{"compound": "Y4SiSbTe2", "space_group": "P2/m", "method": "r2SCAN+rVV10", "calculated band gap [eV]": 0.0}
{"compound": "Nb3HfS6", "space_group": "P6322", "method": "r²SCAN", "magnetisation [T]": 0.056, "spin polarisation at Fermi level [%]": 71}
{"compound": "Hf4Zr4In3", "space_group": "Immm", "method": "r²SCAN", "electrons per atom (filled shells, Hf 5d)": 3.0, "band centre from the Fermi level (filled shells, Hf 5d) [eV]": -1.51, "electrons per atom (filled shells, Zr 4d)": 3.1, "band centre from the Fermi level (filled shells, Zr 4d) [eV]": -1.44, "electrons per atom (filled shells, In 5s)": 1.1, "band centre from the Fermi level (filled shells, In 5s) [eV]": -6.10}
{"compound": "Ta3MoCo2", "space_group": "Fmm2", "method": "r²SCAN", "lowest optical phonon at the zone centre (negative if imaginary) [cm⁻¹]": 97.34}
{"compound": "Y2CaTe2Se2(111) slab", "space_group": "P2/m", "system": "Se termination above CaY2Te2", "method": "r2SCAN+rVV10", "surface energy [J/m²]": 0.5}
{"compound": "PdAg2Rb3Br9", "space_group": "P-3m1", "method": "r2SCAN+rVV10", "mean Bader basin volume (Rb) [Å³]": 29.1, "mean Bader basin volume (Ag) [Å³]": 17.1, "mean Bader basin volume (Pd) [Å³]": 15.3, "mean Bader basin volume (Br) [Å³]": 34.1}
{"compound": "Re2WS5Te", "space_group": "P3m1", "method": "r2SCAN+rVV10", "remark": "doubtful", "magnetic moment [μB per atom]": 0.1}
{"compound": "HfTe2(100) slab", "space_group": "Fd-3m", "method": "r2SCAN+rVV10", "surface ionization energy [eV]": 5.3}